crystal  symmetry  case  theory  result
NbNi<sub>8</sub>Ga  P4/m, No. 83  -  LDA  calculated density 9.62 g/cm^3; DOS at E<sub>F</sub> 0.89 per eV per atom
cubic ReO<sub>3</sub>  -  under an applied pressure of 5 GPa  PBE  lowest ω<sub>opt</sub>(Γ) (< 0 if imaginary) 376.6 cm-1
Na<sub>2</sub>NiFeO<sub>4</sub>  P-1, No. 2  -  r2SCAN+U  magnetization M 0.00 μB per atom
BaSbS<sub>3</sub>  P2<sub>1</sub>/c, No. 14  -  an independent-particle absorption spectrum (r2SCAN, shifted to HSE06's gap)  optical anisotropy Δn (589 nm) 0.108; n(589 nm) 2.46; theoretical optical absorption edge minus bandgap 0.08 eV